Computed values

Calculations on Te-doped Ti5Si3(10-11)/Si(001) interface (Te on Si site) (sheet concentration of 1.69×10¹⁴ atoms/cm²) with r2SCAN (remark: the contact is strongly strained; a lone dopant may differ; an idealized interface; this method failed its lab check) yield a relative energy E_rel on an interior Si lattice site (main interface site taken as zero) of 1.25 eV, a substitutional impurity energy in the seventh atomic plane of silicon, referenced to the principal interface site of 1.18 eV, an energy at the substitutional site in the third Si atomic layer relative to the main interface site of 0.15 eV, a substitutional impurity energy in the second atomic plane of silicon, referenced to the principal interface site of 0.00 eV, an energy difference ΔE for Si-site substitution in the first Si atomic layer, measured from the main interface site of 0.17 eV and an energy with respect to the main interfacial site when substituting for silicon in the fourth atomic layer of Ti5Si3 of 0.15 eV.
Calculations on CHf2NTa2 in Cmmm with PBEsol yield a DOS near E_F (about ±0.2 eV) of 0.415 states/eV per atom, a ħω_p (directional average) of 4.312 eV and an orientation-averaged ρλ product of 13.93 10⁻¹⁶ Ω m².
With r²SCAN + SOC, we obtain for In2Te5 in C2/m (remark: The undoped crystal's own electrons and holes change the coefficient by 10 μV/K or more up to 10¹⁹ per cm³ at 900 K, and the second set's often at heavier doping and lower temperature too. Those values hang on the gap, and on giving electrons and holes the same relaxation time. r2SCAN usually makes a gap too narrow) an intrinsic Seebeck coefficient along the direction of highest electrical conductivity at 600 K of -461 uV/K, an intrinsic S at T = 600 K along the principal axis with the second-largest σ of 72 uV/K, an intrinsic S at T = 900 K along the principal axis with the second-largest σ of -302 uV/K, a Seebeck coefficient S of the undoped material at 600 K along the principal axis of lowest conductivity of -38 uV/K and a Seebeck coefficient S of the undoped material at 900 K along the principal axis of lowest conductivity of -99 uV/K.
Calculations on GeNi2 in Pnma with r2SCAN yield an average volume per atom of 12 Å3/atom.
Calculations on GaN2Sc4Si in P-6m2 with r2SCAN yield a calculated E_g of 0.0 eV.
Calculations on As2BaCaPt in P63mc with r2SCAN yield a total magnetic moment per atom of 0.0 Bohr magnetons per atom.
With HSE06, we obtain for rhombohedral Bi in R-3m (+1.5% uniaxial strain along [1-100]) a softest optical mode frequency at q = 0 (negative if unstable) of 87.67 cm-1.
With r2SCAN, we obtain for B2BaO6Zr in R-3c a stiffness matrix element C11 of 231 GPa, a stiffness matrix element C12 of 77.7 GPa, a stiffness matrix element C13 of 69.1 GPa, a stiffness matrix element C33 of 89.9 GPa, a stiffness matrix element C44 of 17.1 GPa and a stiffness matrix element C14 of -6.9 GPa.
With r2SCAN, we obtain for amorphous Zr68P18Cu14 (remark: a learned potential made the glass; this method failed its lab check) a κ_e + κ_L at 100 K of 1.81 W/m-K, a κ_e + κ_L at 150 K of 2.56 W/m-K, a κ_e + κ_L at 200 K of 3.27 W/m-K, a κ_e + κ_L at 250 K of 3.96 W/m-K, a κ_e + κ_L at 400 K of 6.00 W/m-K and a κ_e + κ_L at 500 K of 7.35 W/m-K.
With r²SCAN+rVV10, we obtain for CaSr4Te5 in I4/mmm a ⟨q_Bader⟩(Sr) of 1.48 e, a ⟨q_Bader⟩(Ca) of 1.51 e and a ⟨q_Bader⟩(Te) of -1.48 e.
With r²SCAN+rVV10, we obtain for a Lu2Ti2O7(110)/ZnSe(110) junction a work of separation (WoS) of 0.438 J/m2, a minimum distance across the interface d_min of 2.00 Å and an interface dipole potential step ΔV of -1.43 eV.
With HSE06, we obtain for oxygen at a substitutional site adjacent to oxygen at a substitutional site (O_C–O_C) in diamond (C) a double donor level (2+/+) above E_v of 1.57 eV, a double donor level (2+/+) below E_c of 3.73 eV, a donor level (+/0) above E_v of 2.16 eV, a donor level (+/0) below E_c of 3.15 eV, an acceptor level (0/−) above E_v of 4.17 eV and an acceptor level (0/−) below E_c of 1.13 eV.
Calculations on aluminum incorporated on the cobalt sublattice (Al_Co) (5-fold site) in Co2Ge2Y in Cmme (1 out of 12) with r2SCAN yield a unit-cell parameter a of 5.699 Å, a cell parameter along the b axis of 5.697 Å, a lattice parameter c of 9.699 Å, a ⟨d⟩ from the doped site to its 5 NNs of 2.525 Å and a relative change in mean atomic volume of 1.865 %.
With r2SCAN, we obtain for AsCu3SSe3 in Cm an incompressibility of 71 GPa.
Calculations on Mg2CdZnSe4 in I-42m (at 300 K) with r²SCAN+rVV10 yield a phonon thermal conductivity (κ_ph) of 7.1 W/m-K, a lattice thermal conductivity κ_l in the absence of isotopic disorder of 7.4 W/m-K, a κ_ph with boundary scattering for 100 nm grains of 3.5 W/m-K, a lattice thermal diffusivity (D_lat) of 4.7 mm²/s, an isochoric heat capacity per unit volume of 1.51 MJ/(m³ K) and an anharmonic phonon line width in % of frequency (heat-capacity-weighted average) of 0.92.
With r²SCAN+rVV10, we obtain for Tl2In2TeSe3 in Fmm2 an n-type DOS effective mass of 0.47 m_0, an effective density of states at the conduction band edge at 300 K of 8.2e+18 cm⁻³, an energy of the next conduction band above the lowest one of 1.14 eV, an effective mass of a hole (m*_h) of 0.45 m_0, a density-of-states mass m_d* for holes of 0.60 m_0 and an effective density of states for holes at T = 300 K of 1.2e+19 cm⁻³.
Calculations on antiperovskite HLi3Se with r2SCAN yield a ΔE_hull of 34 meV/atom, a cohesive energy of 2.93 eV/atom and a D_calc of 2.75 g/cm^3.
Calculations on Zr2GeSb in R-3m with r2SCAN yield an electric field gradient V_zz at Zr of -0.09 ×10²¹ V/m², an asymmetry parameter of the electric field gradient at Zr of 0.00, an absolute value of the nuclear quadrupole coupling constant of zirconium of 0.369 MHz, a maximum zirconium nuclear quadrupole resonance (NQR) frequency of 0.111 MHz, an electric field gradient V_zz at Ge of 0.29 ×10²¹ V/m² and an asymmetry parameter of the electric field gradient at Ge of 0.00.
With r²SCAN+rVV10 shifted to the HSE06 gap, we obtain for Ba11Cd6Sb12 in C2/m a refractive index n at 589 nm for polarisation normal to (100) of 4.05, an index of refraction along b at a wavelength of 589 nm of 4.22 and a RI at 589 nm (along c) of 4.15.
Calculations on Ca2Pd4Ga3Si in P-4m2 with r2SCAN (remark: metallic, and in good metals electrons carry most of the heat) yield a K/μ of 5.24, a longitudinal elastic wave velocity (v_l) of 4.13 km/s, a sound velocity v_T (shear mode) of 1.61 km/s, a Debye sound velocity v_D of 1.83 km/s, a Debye characteristic temperature of 206 K and a glass limit of κ_lat of 0.59 W/m-K.
With r2SCAN, we obtain for PtCuAu6 in P4/mmm (remark: metallic, and in good metals electrons carry most of the heat) a K/μ of 6.72, a longitudinal elastic wave velocity (v_l) of 3.33 km/s, a sound velocity v_T (shear mode) of 1.17 km/s, a Debye sound velocity v_D of 1.33 km/s, a Debye characteristic temperature of 156 K and a glass limit of κ_lat of 0.49 W/m-K.
With r2SCAN, we obtain for Np2O9Rb3Sc in P-3m1 a ΔE_hull of 43 meV/atom, a cohesive energy of 5.62 eV/atom, a D_calc of 6.80 g/cm^3 and a formation energy E_f calculated with spin–orbit coupling (SOC) of -2.954 eV/atom.
With r2SCAN, we obtain for F6Li2Si in P321 (in the unit cell of Li2GeF6) (remark: without LO-TO splitting) a highest optical phonon frequency at Γ of 787 cm-1.
With N12, we obtain for Ca2Ra3Se3SrTe3 in Cm (remark: doubtful: it includes the strain energy of another functional's geometry) a formation energy per atom of -1.6 eV/atom.
Calculations on a C3H9Cl3MnN2O2(100) slab in Pca21 (top layer H, then H, from the bulk band edges) with r²SCAN+U+rVV10 yield a surface ionization energy of 5.8 eV.
With r2SCAN, we obtain for the (100) surface of Y14ScIn in P4/mmm (ending in Y2.5In0.5 (out of Y3In) over 4 Y) a workfunction of 3.1 eV.
Calculations on BeMg4S5 in I-4m2 with PBEsol yield an electron effective mass of 0.47 m_0.
Calculations on AlCa3N3 in Cmce with r2SCAN yield a Ca-projected mean phonon frequency of 213 cm-1, an Al-projected mean phonon frequency of 423 cm-1 and a N-projected mean phonon frequency of 426 cm-1.
With r²SCAN with HSE06 band edges, we obtain for a phosphorus self-interstitial (P_i) in BeP2Sn in I-42d (optimal growth conditions for forming the defect) a defect formation enthalpy with the Fermi energy at midgap of 3.06 eV.
Calculations on Nb2S4Ti in C2/m with r2SCAN yield a ⟨q_Bader⟩(Ti) of 1.63 e, a ⟨q_Bader⟩(Nb) of 1.43 e and a ⟨q_Bader⟩(S) of -1.12 e.
Calculations on holes in LaBi5O9 in Cm with r²SCAN + SOC (remark: The undoped crystal's own electrons and holes change the coefficient by 10 μV/K or more up to 10¹⁸ per cm³ at 900 K, and the second set's often at heavier doping and lower temperature too. Those values hang on the gap, and on giving electrons and holes the same relaxation time. r2SCAN usually makes a gap too narrow. HSE06 gives these bands a gap of 2.06 eV) yield a thermopower at 300 K for a doping level of 1e+18 cm⁻³ of 704 uV/K, a thermopower at 300 K for a doping level of 1e+19 cm⁻³ of 505 uV/K, a thermopower at 300 K for a doping level of 1e+20 cm⁻³ of 305 uV/K and a thermopower at 300 K for a doping level of 1e+21 cm⁻³ of 90 uV/K.
With r2SCAN, we obtain for Li3OsCl8 in C222 an average volume per atom of 23 Å3/atom.